Cr0.062W0.938Te2 (P63/mmc, #194), random solid solution | r2SCAN+rVV10 | mixing enthalpy: 10.4 meV/atom | ΔH_mix/[x(1 − x)]: 0.532 eV per shared site | net spin moment ms: 0.00 μB/atom | crystal density: 9.27 g/cm³ | relative excess volume V^E/V_Vegard: 0.0 %
ZrRh (Pnma) | DFT (r2SCAN) | energy below which phonons contribute half of the electrical resistivity at 77 K: 12 meV
Ag2In2TeSe3 (C2) | r2SCAN+rVV10 and r2SCAN | orientationally averaged clamped-ion permittivity: 8.81
Zr5Sb (C2/m) | DFT (r2SCAN) | DOS at the Fermi level (SOC included): 0.97 per eV per atom
Na2Al(OH)4Cl (P4/nmm, #129) | DFT (r2SCAN) | bulk modulus divided by modulus of rigidity: 1.86 | vl: 5.39 km/s | transverse sound velocity: 3.01 km/s | mean acoustic wave velocity: 3.36 km/s | Debye temperature: 439 K | theoretical minimum κL: 1.2 W/(m K)
Ti3Ni4Bi2Sb2 (I-42m) | DFT (r2SCAN) (remark: signs depend on the cell's orientation) | second-order non-linear optical coefficient d14: -106 pm/V
CdZn2SeTe2 (P3m1, #156) | DFT (r2SCAN) | effective mass of electrons: 0.11 m0
K2MgCdSb2 (P-4m2) | r2SCAN+rVV10 | effective mass of electrons: 0.19 m0
non-crystalline In2O3–GeO2–SnO2–ZnO (44.9 mol% In2O3, 26.1 mol% GeO2, 18.8 mol% SnO2, 10.1 mol% ZnO) | r2SCAN+rVV10 (remark: a learned potential made the glass; this method failed its lab check; its conductivities tend to be low) | harmonic Allen-Feldman heat conductivity at room temperature: 0.737 W/(m K) | thermal diffusivity (300 K): 0.299 mm²/s
CuAl (P21/m, #11), (110) surface plane, top layer Al, then Al and 2 Cu | DFT (r2SCAN) | average surface stress (fxx + fyy)/2 (positive in tension): -0.3 N/m
ordered Na0.8Cs0.2H (R-3m, #166) | DFT (LDA) | effective mass of electrons: 0.52 m0
DyMgIn (P-62m) | DFT (r2SCAN) | color coordinate L*: 82 | CIELAB a*: -3 | b* value: 3 | metric chroma C*ab: 4
CaAgAsO4 (Pnma, #62), (001) surface plane | DFT (r2SCAN) (remark: may be polar) | E_surf: 0.84 J/m²
Be2SbI (I-42d, #122), (100) surface plane | r2SCAN+rVV10 (remark: perhaps lowered by a distortion) | E_surf: 0.57 J/m²
sinoite (Si2ON2), H_N | r2SCAN with HSE06 band edges (remark: further charges may be stable) | ZPL position for electron capture by a center of charge +2: 4.18 eV | relaxation energy for electron capture in charge state +2: 1.58 eV | mean phonon energy of the q → q − 1 electron-capture transition with q = +2: 68 meV | lower bound to the Huang-Rhys S factor for electron capture at a centre in charge state +2: 23.0 | classical barrier height Eb for radiationless electron capture at defect charge +2: 1.07 eV | luminescence band maximum for radiative capture of an electron by the defect with charge +2: 2.60 eV
AgRuCl4 (P-1, #2) | r2SCAN+rVV10 | electron effective mass along a direction 15° from [100]: 2.1 m0 | electron effective mass along a direction 15° from [001]: 3.8 m0 | effective mass of electrons (9° from the normal to the a–c plane): 21 m0
OsSbTe (P21/c, #14) | DFT (r2SCAN) | modulus of rigidity: 87 GPa | elastic modulus: 212 GPa
CrAg3Au12 (P4/mmm) | DFT (r2SCAN) | local magnetic moment on Cr: 3.86 μB
corundum-type Mg4Ta2O9 (P-3c1, #165), Ta_i | r2SCAN with HSE06 band edges (remark: further charges may be stable) | (4+/3+) level relative to the valence band maximum: 3.64 eV | (4+/3+) level's depth below the conduction band minimum: 2.31 eV | (3+/2+) level relative to the valence band maximum: 4.03 eV | (3+/2+) level's depth below the conduction band minimum: 1.92 eV
Cu4ZnS3 (C2, #5) | r2SCANh | net magnetic moment μ: 0.00 μB/atom
RuAs (Pnma, #62), (100) surface plane, top layer 2 Ru, then As | DFT (r2SCAN) | vacuum work function: 4.49 eV
Ca4Ta2O9 (P-3c1, #165) | DFT (r2SCAN) | degree of cancellation of the positive thermal expansivity contribution by negative-γ phonon modes at room temperature (r2SCAN meta-GGA): 1 % | direction-averaged CLTE at room temperature (full QHA with r2SCAN): 8.3 ppm/K
CaBi4O9 (P2/c, #13), conduction-band electrons | r2SCAN + spin-orbit coupling | Seebeck coefficient at 900 K and a carrier concentration of 1e+18 cm⁻³: -697 uV/K | Seebeck coefficient at 900 K and a carrier concentration of 1e+19 cm⁻³: -505 uV/K | Seebeck coefficient at 900 K and a carrier concentration of 1e+20 cm⁻³: -311 uV/K | Seebeck coefficient at 900 K and a carrier concentration of 1e+21 cm⁻³: -138 uV/K
sodalite-type Cd4Al6O12Te | DFT (r2SCAN) | modulus of rigidity: 34 GPa | elastic modulus: 92 GPa